Compound	Symmetry	Functional	Remark	Result
BiAl2As	P-4m2, #115	DFT (LDA)	-	volume of the conventional unit cell (4 atoms) 107.3 Å³
NiTiAs2	P-3m1, #164	DFT-r2SCAN	-	volume of the conventional unit cell 62.16 Å³; number of atoms in the cell 4
GaRuMn2	P4/mmm, #123	MS-B86bl	not the ground state	volume of the conventional unit cell 52.10 Å³; number of atoms in the cell 4; volume per atom 13.03 Å³
ScTiMn4	F-43m	DFT-r2SCAN	doubtful	volume of the conventional unit cell 325.2 Å³; number of formula units Z 4